{"compound": "Fd-3m LuRh2(111) on P42/mnm TiO2(101)", "method": "r²SCAN+rVV10", "smallest cross-interface atomic separation [Å]": 2.14, "dipole potential step across the interface [eV]": -0.74}
{"compound": "Cmcm TiSi2(010) on P-4m2 InGaAs2(100) [zincblende (110)]", "method": "r²SCAN+rVV10", "smallest cross-interface atomic separation [Å]": 2.41, "dipole potential step across the interface [eV]": -1.02}
{"compound": "film of tetragonal Nb3Si(100) on orthorhombic thallium fluoride (100)", "method": "r²SCAN+rVV10", "smallest cross-interface atomic separation [Å]": 2.14, "dipole potential step across the interface [eV]": 0.31}
{"compound": "film of PbFCl-type NdSF(001) on silicon carbide (100) (F-43m)", "method": "r²SCAN+rVV10", "smallest cross-interface atomic separation [Å]": 1.80}